Calculated properties

TlSbSi2S6 in No. 15 by r2SCAN+rVV10 => magnetic moment 0.00 μB/formula unit
Li2FeNiH6 in No. 225 by r2SCAN meta-GGA (remark: the magnetic order is undecided) => total magnetic moment 2.0 μB/formula unit
ScMnGe in Pnma by vdW-DF-cx => net moment per formula unit 0.00 μB
TlCdCrCl6 in No. 149 by HSE12 (remark: another spin order may be lower) => magnetic moment 3.00 μB/formula unit
NaVO2F2 in P21/m by r2SCAN meta-GGA => total magnetic moment per formula unit 0.00 μB
CoMoF6 in No. 148 by DFT-LDA (remark: not the ground state; doubtful: it relaxed to a cell whose proportions differ from the given one's by over 8%) => net magnetic moment per f.u. 1.00 μB
hexagonal MnNiSi by r2SCAN-L (remark: other calculations of this phase find no net moment) => net moment 2.58 μB/formula unit
MnSb2Se4 in No. 12 by r2SCAN meta-GGA => net magnetic moment 0.00 μB per formula unit
Ir32PdIn15B32 in No. 12 by r2SCAN meta-GGA => total spin moment 0.00 μB/formula unit
LiCuS4 in No. 33 by r2SCAN meta-GGA => net magnetic moment 0.00 μB/formula unit
(CH5N)(C2N2S4) in P1 by r2SCAN+D4 => total spin moment 0.00 μB/formula unit
Mo4FeCoB4 in No. 83 by DFT-LDA (remark: another spin order may be lower) => total spin moment 1.98 μB per formula unit
BiMn2O6 in No. 12 by r2SCAN+U (remark: the magnetic order is undecided) => total magnetic moment 5.8 μB per formula unit
MnCoSb2As2 in No. 6 by DFT (PBEsol) (remark: another spin order may be lower) => net moment per formula unit 2.01 μB
NbVNi in No. 38 by DFT (PBE) => total magnetic moment 0.00 μB per formula unit
NiCO3 in R-3c by r2SCAN+rVV10 (remark: in its own antiferromagnetic order) => magnetic moment per formula unit 0.00 μB
MnFe2Zn4 in No. 166 by DFT (PBEsol) (remark: another spin order may be lower) => net magnetic moment 5.87 μB/formula unit
PbLuBi3Si3O13 in No. 173 by r2SCAN meta-GGA => net moment 0.00 μB/formula unit
CuMoF8 in No. 90 by r2SCAN+U => total magnetic moment 0.00 μB per formula unit
YFe3Co2 in P6/mmm by r2SCAN meta-GGA => magnetic moment 10.83 μB/formula unit
Ra4AcSbPo4 in No. 87 by r2SCAN+rVV10 => total magnetization 0.00 μB per formula unit
RaSrO2 in No. 166 by r2SCAN meta-GGA => magnetic moment per formula unit 0.00 μB
CdO2 in No. 58 by r2SCAN meta-GGA => magnetic moment per formula unit 0.00 μB
TlNpBr6 in R-3 by r2SCAN+rVV10 => net magnetic moment per f.u. 2.0 μB
V3P5 in No. 8 by r2SCAN meta-GGA => total magnetic moment 0.00 μB per formula unit
Li2Fe2Ru2O9 in No. 60 by r2SCAN meta-GGA => magnetic moment 0.00 μB/formula unit
MgPt4Hg3 in No. 139 by r2SCAN meta-GGA => magnetic moment 0.00 μB/formula unit
Ce3Ga3Ge2O10S3 in P-62c by DFT-LDA => total magnetic moment per formula unit 2.99 μB
KZnBe2F8 in No. 148 by r2SCAN meta-GGA => magnetic moment 1.00 μB/formula unit
SrCaVTaO6 in No. 47 by DFT (PBE) (remark: another spin order may be lower) => net magnetic moment 1.96 μB/formula unit
CuSn3Ge8Te12 in No. 8 by r2SCAN+rVV10 => net magnetic moment 0.00 μB/formula unit
GaAl2BO6 in No. 62 by HSE06 hybrid DFT => net magnetic moment per f.u. 0.00 μB